Calculated properties

DFT-r2SCAN predicts that Ba3(AsO4)2 (R-3m) has a Pugh's ductility index (B/G) of 2.14, a compressional wave velocity of 4.76 km s⁻¹, a transverse speed of sound of 2.55 km s⁻¹, an average sound speed v_avg of 2.85 km s⁻¹, a ΘD of 338 K and a minimum lattice thermal conductivity of 0.87 W m-1 K-1.